Computed values

With PET-OMAD-S (machine-learned potential), we obtain for orthorhombic TiSiO₄ (Cmmm, No. 65) (remark: without LO-TO splitting) a top optical phonon of 840 cm-1.
Calculations on tetragonal MgHfWO₆ (P4₂nm, No. 102) with r2SCAN meta-GGA yield a calculated least direct gap of 2.95 eV and a calculated band gap with spin-orbit coupling of 2.90 eV.
Calculations on Cu3B2P2O9(HPO4)(OH)2 (Cc) with HSE06 hybrid DFT yield a calculated least direct gap of 3.77 eV.
With r2SCAN meta-GGA, we obtain for tetragonal USbS (P4/nmm, No. 129) a mean Bader basin volume (U) of 21.6 Å³, a mean Bader basin volume (Sb) of 26.8 Å³ and a mean Bader basin volume (S) of 25.8 Å³.
With r2SCAN meta-GGA, we obtain for Sc3RhAl3Si2 (P-62m) a shear modulus of 87 GPa and a Young's modulus of 210 GPa.
With r2SCAN meta-GGA, we obtain for a dilute Hf solute in hexagonal ScRh₆P₄ (P-6, No. 174) (remark: it replaces Sc) a heat of solution at saturation of 0.63 eV and a change of volume of 0.6 Å³ per solute atom.
With r2SCAN meta-GGA, we obtain for orthorhombic FeNi₃Pt₂ (Fmmm, No. 69) a calculated band gap with spin-orbit coupling of 0.00 eV.
Calculations on the BeF₂(10-11) [P3₁21]/LiI(100) [Fm-3m] interface with r²SCAN+rVV10 yield a work of separation of 0.591 J/m² and a shortest distance across of 1.78 Å.
With r2SCAN meta-GGA, we obtain for orthorhombic TlCuZrS₃ (Cmcm, No. 63) an energy above hull of 0.0 meV/atom, a cohesive energy of 4.60 eV/atom, a density of 5.81 g/cm³ and a formation energy with spin-orbit coupling of -1.154 eV/atom.
Calculations on electrons in rhombohedral PtSe₂ (R-3m, No. 166) with r²SCAN with spin–orbit coupling (remark: The undoped crystal's own electrons and holes change the coefficient by 10 μV/K or more up to 10¹⁹ per cm³ at 600 K and up to 10²⁰ at 900 K, and the second set's often at heavier doping and lower temperature too. Those values hang on the gap, and on giving electrons and holes the same relaxation time. r2SCAN usually makes a gap too narrow. HSE06 gives these bands a gap of 0.76 eV) yield a highest power factor over relaxation time (300 K) of 29 ×10¹⁰ W/(m K² s), a highest power factor over relaxation time (600 K) of 81 ×10¹⁰ W/(m K² s) and a highest power factor over relaxation time (900 K) of 140 ×10¹⁰ W/(m K² s).
Calculations on a vacancy on the O sublattice in rhombohedral RbSmO₂ (R-3m, No. 166) with r²SCAN with HSE06 band edges (remark: further charges may be stable) yield a zero phonon line (hole capture at charge +1) of 2.68 eV, a relaxation energy (hole capture at charge +1) of 0.75 eV, a mean phonon energy (hole capture at charge +1) of 43 meV, a lower bound on the Huang Rhys factor (hole capture at charge +1) of 17.6, a classical barrier to nonradiative capture (hole capture at charge +1) of 1.23 eV and an emission peak if radiative (hole capture at charge +1) of 1.93 eV.
With r2SCAN meta-GGA, we obtain for hexagonal Ti₃V₂Ga₃ (P6₃/mcm, No. 193) a net moment of 0.00 μB/atom.
With DFT (PBEsol), we obtain for ScAl2CNO (R-3m) (-3% uniaxial strain along [11-20]) (remark: without LO-TO splitting) a top optical phonon of 720 cm-1.
With r²SCAN+rVV10, we obtain for amorphous Al58Si42 oxide (remark: a learned potential made the glass) a density of 2.762 g/cm³, a Young's modulus of 112.987 GPa, a mean coordination of the cations of 4.335, a mean bond length of 1.739 Å and a formation energy of -3.067 eV/atom.
With r²SCAN+U, we obtain for trigonal Cu₂InCrO₄ (P-3m1, No. 164) (evaluated at temperature T = 600 K) a cubic forces at classical thermal displacements percent of harmonic of 25, a four phonon percent of heat carrying phonons scattering of 19 and a tunnelling percent of conductivity of 2.
Calculations on triclinic Ag₅Cl₂F₅ (P-1, No. 2) with HSE06 hybrid DFT yield a sizes of the largest moments within atomic spheres (Ag) of 0.43 μB and a sizes of the largest moments within atomic spheres (F) of 0.15 μB.
Calculations on Se substituting for Cl (site 2 of 2) in InClBr2 (P1) (1 in 8) with DFT-LDA yield a calculated widest gap near the Fermi level of 1.647 eV and a calculated gap between filled and empty levels of 0.379 eV.
Calculations on trigonal MgCoTeO₆ (P312, No. 149) with HSE06 hybrid DFT yield a sizes of the largest moments within atomic spheres (Co) of 0.97 μB.
With HSE06 hybrid DFT, we obtain for diffusion of the Hf(Ga)-V(Ga) complex in Ga₂O₃ (β-phase, q = -2) (remark: r2SCAN's barrier changed by -0.35 eV from the smaller supercell to the larger, so it may not be converged in the cell's size; r2SCAN's value in the smaller cell, where this and the later corrections are taken, differs from the larger cell's by 0.35 eV; this method missed its lab check) a migration barrier (along [0 1 0]) of 2.55 eV.
Calculations on a dilute Si solute in Ti2AlN (P63/mmc) with r2SCAN meta-GGA (remark: it replaces Al) yield a heat of solution at saturation of 0.40 eV and a change of volume of -3.9 Å³ per solute atom.
With r²SCAN+rVV10 and r²SCAN, we obtain for monoclinic TeSe₅ (C2, No. 5) (remark: signs depend on the cell's orientation) a piezoelectric strain coefficient (d14) of 41.7 pC/N, a piezoelectric strain coefficient (d16) of 105 pC/N, a piezoelectric strain coefficient (d21) of 67.3 pC/N, a piezoelectric strain coefficient (d22) of -80.1 pC/N, a piezoelectric strain coefficient (d23) of 0.7 pC/N and a piezoelectric strain coefficient (d25) of -43.5 pC/N.
With r2SCAN meta-GGA, we obtain for Nb and Sb on each other's sites in half-Heusler NbCoSb (charge: 0) an energy to exchange two nearby atoms of 0.21 eV.
With r2SCAN meta-GGA, we obtain for tetragonal HfRu₂As₂ (I4/mmm, No. 139) a lowest optical phonon at the zone centre (negative if imaginary) of 43.75 cm⁻¹.
With r2SCAN meta-GGA, we obtain for tetragonal Hf₄AgIn₃ (I4/mmm, No. 139) a states at Fermi level with spin-orbit coupling of 0.67 per eV per atom.
Calculations on Lu11Y5O24 (C2) with r2SCAN meta-GGA (remark: signs depend on the cell's orientation) yield a piezoelectric strain coefficient (d34) of -0.1 pC/N and a piezoelectric strain coefficient (d36) of 0.1 pC/N.
Calculations on Y2MnGa8 (P4/mmm) with r²SCAN with spin–orbit coupling yield a magnetic anisotropy constant of 0.082 MJ/m³ and a magnetic anisotropy energy of 0.10 meV per magnetic atom.
Calculations on monoclinic SrFePoO₆ (C2, No. 5) with r²SCAN+U yield an effective density of valence states at 300 K of 4.7e+20 per cm³, a distance to the next valence band of its spin of 0.79 eV and a distance to the valence top of the other spin of 0.72 eV.
With r2SCAN meta-GGA, we obtain for ilmenite-type LiNbO₃ (R-3, No. 148) a net moment of 0.00 μB/atom.
Calculations on monoclinic La₃Pd₂Zn₄ (C2/m, No. 12) with r2SCAN meta-GGA yield an energy of formation of -0.59 eV/atom.
Calculations on rhombohedral CuAlP₂Se₆ (R3, No. 146) with r²SCAN+rVV10 and r²SCAN yield an elastic constant (C11) of 116 GPa, an elastic constant (C12) of 33.1 GPa, an elastic constant (C13) of 4.1 GPa, an elastic constant (C33) of 32.1 GPa, an elastic constant (C44) of 7.9 GPa and an elastic constant (C14) of -0.8 GPa.
Calculations on WIr2 (Cmcm) with r2SCAN meta-GGA yield a colour CIELAB (L*) of 80, a colour CIELAB (a*) of 0.00, a colour CIELAB (b*) of -1 and a colour CIELAB (C*) of 1.
With HSE06 hybrid DFT, we obtain for double perovskite Sr₂CaTeO₆ an electronic permittivity of 3.31, a refractive index of 1.82, a birefringence of 0.009, a reflectance below the gap of 0.085 and an electronic polarisability of 14.5 Å³ per formula unit.